Sr2Ag3Sn4Ge (P-4m2) by DFT (r2SCAN) -> ε′(633 nm) -0.14, optical dielectric constant (imaginary part, 633 nm) 15
amorphous Zn0.58Ga0.33In0.09O1.21 by r2SCAN with HSE06's shift (remark: a learned potential made the glass) -> refractive index at 633 nm 1.998
monoclinic Ag3MoCl7 (No. 8) by r2SCAN+U+rVV10 -> enthalpy of formation -0.8 eV per atom
cubic BaTaF7 (No. 205) by DFT (r2SCAN) -> lattice vibrational free energy at 50 K 52 meV per atom, lattice vibrational free energy at 100 K 49 meV per atom, lattice vibrational free energy at 200 K 35 meV per atom, lattice vibrational free energy at 298 K 13 meV per atom, lattice vibrational free energy at 600 K -94 meV per atom, lattice vibrational free energy at 1000 K -293 meV per atom
monoclinic TlNdSiS4 (No. 11) by r2SCAN+rVV10 (remark: 4f levels left out) -> hull distance 0.0 meV per atom, theoretical density 4.84 g/cm3, spin-orbit-corrected formation energy per atom -1.349 eV per atom
La3CoSn7 (Amm2) by DFT (r2SCAN) -> ħω_p (intraband, unscreened) 3.14 eV, smallest eigenvalue of the unscreened plasma frequency tensor 1.56 eV, lowest plasmon frequency 13.42 eV, plasmonic figure of merit −ε′/ε″ at 633 nm 0.10, solar energy absorption of an opaque layer 40 %, visible light transmission (VLT) through a 10 nm film 21 %
Mg15HgCd8Te8Se16 (P1) by HSEsol -> calculated band gap including spin-orbit coupling 2.34 eV, theoretical density 4.53 g/cm3, energy above the lowest-energy combination of other phases 62 meV per atom
monoclinic RhPt3B2 (No. 6) by DFT (r2SCAN) -> worst-axis resistivity scaling figure of merit ρ_0 × λ 18.5 ×10⁻¹⁶ Ω m²
tetragonal Sr2Pt3ZnGe4 (No. 115) by DFT (r2SCAN) -> electric field gradient V_zz at Sr 2.11 ×10²¹ V/m², η of the EFG at Sr 0.80, Sr quadrupolar coupling constant C_Q (absolute value) 15.6 MHz, max. NQR freq. (Sr) 2.46 MHz, electric field gradient V_zz at Zn -1.25 ×10²¹ V/m², η of the EFG at Zn 0.00
cubic BaMgAl4CSe6 (No. 216) by DFT (r2SCAN) -> theoretical density 4.25 g/cm3, energy above the lowest-energy combination of other phases 23 meV per atom, cohesive energy 4.35 eV per atom
rhombohedral RbScS2 (No. 166) by DFT (r2SCAN) -> shear modulus G 32.8 GPa, elastic modulus 81.4 GPa, Poisson's ratio 0.24, theoretical density 3.32 g/cm3, bulk modulus (K) 52.2 GPa, elastic anisotropy index Aᵁ 0.48
tetragonal Ba8Sb4H2O (No. 139) by r2SCAN+rVV10 -> ratio of bulk to shear moduli (K/G) 1.62, longitudinal sound velocity v_L 3.56 km/s, sound velocity v_T (shear mode) 2.07 km/s, Debye velocity 2.30 km/s, θ_Debye 212 K, κ_min 0.41 W/m-K
TiIrPtZn (I-4m2) by DFT (r2SCAN) -> Zn 3d electron count per atom (filled states) 9.9, E_F-referenced center of mass of the occupied Zn 3d partial DOS -7.51 eV
Ca3Au2Zn4 (C2/m) by DFT (r2SCAN) -> density of states at the Fermi energy 0.55 per eV per atom
triclinic Ba2B10O17 (No. 2) by BEEF-vdW -> enthalpy of formation -2.6 eV per atom
monoclinic Zr2Ni6Si (No. 12) by DFT (r2SCAN) -> worst-axis resistivity scaling figure of merit ρ_0 × λ 17.5 ×10⁻¹⁶ Ω m²